Computed values

When NaScS₂ (space group Fd3̄m, No. 227) is calculated with HSE06, the calculated lowest direct bandgap is 2.58 eV.